Computed values

Task: estimate the DFT (r2SCAN) result for In4La5 (space group No. 12).
Answer: electrons per atom (filled shells, La 5d) 2.0, band centre from the Fermi level (filled shells, La 5d) -1.22 eV, electrons per atom (filled shells, La 4f) 0.1, band centre from the Fermi level (filled shells, La 4f) -0.76 eV, electrons per atom (filled shells, In 5s) 1.2 and band centre from the Fermi level (filled shells, In 5s) -5.20 eV

Q: What does r²SCAN+rVV10 give for TlPbYBr6 (space group P-31c)?
A: The hole mass (in the ab plane) is 0.95 m_e and the hole mass (along c) is 1.5 m_e.

Q: What does DFT (r2SCAN) give for antiperovskite InMn3N(100)?
A: The surface energy is 1.00 J/m².

Q: What does DFT (r2SCAN) give for RhRuSc2(211) (space group No. 225)?
A: The work function is 3.56 eV.

Task: estimate the DFT (r2SCAN) result for Bi3O7Os (space group No. 4).
Answer: net moment 0.00 μB per atom

Q: What does DFT (r2SCAN) give for Ca5P8(10-1) (space group No. 12) (P termination above P and Ca5P4)?
A: The empty surface states below conduction bottom is 0.34 eV and the tensile surface stress averaged over directions is 0.6 N/m.

Task: estimate the r²SCAN+rVV10 with HSE06 band edges result for a P4_2/nmc Zn3P2 (100)/F-43m TmNiSb (110) stack (remark: 4f levels left out).
Answer: valence offset (film less substrate) -0.34 eV and conduction offset (film less substrate) 0.45 eV

Q: What does hybrid DFT (HSE06) give for AgGaO4Sn (space group No. 82)?
A: The mean electron mass is 0.34 electron masses.

Q: What does DFT (r2SCAN) give for CuNi2Y3 (space group No. 123)?
A: The reflectance (450 nm) is 38 %, the reflectance (550 nm) is 41 %, the reflectance (633 nm) is 47 % and the reflectance (650 nm) is 49 %.

Task: estimate the DFT (r2SCAN) result for Li2Nd2Si3(100) (space group No. 63) (Li2Nd2Si3 termination above Li2Nd2Si3).
Answer: surface energy 1.34 J/m²

Task: estimate the DFT (r2SCAN) result for BCCa3Cl2N (space group No. 62).
Answer: field gradient Vzz (N) -1.25 ×10²¹ V/m², field gradient's asymmetry (N) 0.19, quadrupole coupling size (N) 0.616 MHz and highest NQR line (N) 0.491 MHz

Task: estimate the r²SCAN+rVV10 result for KPuSn2Br8 (space group P2/m).
Answer: distance to the next valence band of its spin 0.13 eV and distance to the valence top of the other spin 0.56 eV

Task: estimate the DFT (r2SCAN) result for CdLaPS (space group No. 166).
Answer: lattice constant a 4.517 Å, lattice constant c 34.04 Å, density 5.207 g/cm³ and mean distance to the nearest neighbour 2.741 Å

Q: What does DFT (r2SCAN) give for AlSrZn3 (space group No. 107)?
A: The unscreened plasma energy of free electrons is 6.06 eV, the least unscreened plasma energy over polarisations is 5.98 eV, the lowest plasmon is 11.68 eV, the plasmonic quality −ε1/ε2 at 633 nm is 0.34, the sunlight absorbed by an opaque piece is 31 % and the daylight through a 10 nm film is 26 %.

Q: What does DFT (r2SCAN) give for Ir2La7Sn2 (space group No. 44)?
A: The field gradient Vzz (Sn) is -6.87 ×10²¹ V/m² and the field gradient's asymmetry (Sn) is 0.72.

Task: estimate the r²SCAN+rVV10 result for hexagonal lanthanum chloride (at a temperature of 300 K).
Answer: lattice thermal conductivity within one 100 nm grain (a) 1.6 W/(m K), lattice thermal conductivity within one 100 nm grain (b) 1.6 W/(m K) and lattice thermal conductivity within one 100 nm grain (c) 2.8 W/(m K)

Task: estimate the DFT (r2SCAN) result for AsCeORu (space group No. 129).
Answer: electrons per atom (filled shells, Ce 5d) 1.5, band centre from the Fermi level (filled shells, Ce 5d) -4.46 eV, electrons per atom (filled shells, Ce 4f) 1.1, band centre from the Fermi level (filled shells, Ce 4f) -0.94 eV, electrons per atom (filled shells, Ru 4d) 7.5 and band centre from the Fermi level (filled shells, Ru 4d) -2.44 eV

Task: estimate the r²SCAN+rVV10 result for La2S2Te (space group No. 164) (at a temperature of 300 K).
Answer: lattice thermal conductivity 4.9 W/(m K), isotopically pure lattice thermal conductivity 5.0 W/(m K), lattice thermal conductivity in 100 nm grains 3.2 W/(m K), lattice thermal diffusivity 3.8 mm²/s, isochoric heat capacity 1.30 MJ/(m³ K) and heat capacity weighted anharmonic linewidth percent of frequency 1.3

Task: estimate the r²SCAN + spin-orbit coupling result for AuKS2 (space group No. 127).
Answer: valence spin splitting 0.00 meV, valence spin splitting coefficient α 0.00 eV Å, conduction spin splitting 0.00 meV and conduction spin splitting coefficient α 0.00 eV Å

Task: estimate the DFT (r2SCAN) result for Ga5SnZn2 (space group No. 71).
Answer: absorption of a small sphere in water (400 to 700 nm) 3.6 μm²/μm³ and absorption of a small sphere in water (700 to 1350 nm) 1.1 μm²/μm³

Task: estimate the DFT (r2SCAN) result for CaV2O6·4H2O (space group P-1).
Answer: nearest neighbours (O–H) 0.96 Å, nearest neighbours (V–O) 1.63 Å and nearest neighbours (Ca–O) 2.39 Å

Q: What does DFT (r2SCAN) give for F7InPd2 (space group No. 20)?
A: The lead of parallel spins over the best other order is -77 meV per magnetic atom.

Task: estimate the DFT (r2SCAN) result for the (010) surface of lithium orthotantalate (Li3TaO4) (space group No. 31).
Answer: surface ionization energy 6.61 eV

Task: estimate the DFT (r2SCAN) result for AgO6V2 (space group No. 2).
Answer: energy above hull 17 meV/atom, cohesive energy 5.24 eV/atom and density 4.87 g/cm³

Task: estimate the DFT (PBEsol) result for KAlTe2 (space group C2).
Answer: hole mass (harmonic mean over directions) 1.203 m_e, shear modulus (Hill average) 2.76 GPa, Young's modulus (Hill average) 7.67 GPa, Poisson's ratio (Hill average) 0.387 and longitudinal speed of sound in a polycrystal 2.155 km/s

Task: estimate the HSE06 + spin-orbit coupling result for the AlGaSb (Al content 31.25%)–In0.875Ga0.125As0.875Sb0.125 heterointerface on a (001) GaSb substrate.
Answer: electron barrier from the first layer into the second -1.17 eV, hole barrier from the first layer into the second 0.330 eV, calculated first layer's gap 0.984 eV and calculated second layer's gap 0.143 eV

Q: What does DFT (r2SCAN) give for AlO12Rb2Te3 (space group No. 166)?
A: The electrons per atom (filled shells, Rb 4p) is 6.0, the band centre from the Fermi level (filled shells, Rb 4p) is -8.38 eV, the electrons per atom (filled shells, Al 3p) is 0.7, the band centre from the Fermi level (filled shells, Al 3p) is -4.41 eV, the electrons per atom (filled shells, Te 5s) is 0.7 and the band centre from the Fermi level (filled shells, Te 5s) is -9.95 eV.

Q: What does hybrid DFT (HSE06) give for Cl on S's site next to P on S's site in 2H-MoS2 (space group P63/mmc) (remark: shallow levels aren't counted)?
A: The highest stable charge is 0 e and the lowest stable charge is -1 e.

Task: estimate the DFT (PBEsol) result for ordered Hf0.25Zr0.75Re2 (space group No. 156).
Answer: density of states within about 0.4 eV of the Fermi level 0.917 states/eV per atom and energy of mixing from HfRe2 and ZrRe2 in the P63/mmc structure -0.155 meV/atom

Q: What does HSE06 + spin-orbit coupling give for As3Ba2Cd2 (space group No. 12)?
A: The undoped Seebeck coefficient with scattering by density of states (600 K) is -195 μV/K and the undoped Seebeck coefficient with scattering by density of states (900 K) is -89 μV/K.

Q: What does r²SCAN+U give for MnO6TaZr (space group No. 102)?
A: The Curie Weiss temperature is -26 K.

Q: What does DFT (r2SCAN) give for F6RbZn2 (space group No. 162)?
A: The magnetisation is 0.079 T and the spin polarisation at Fermi level is -100 %.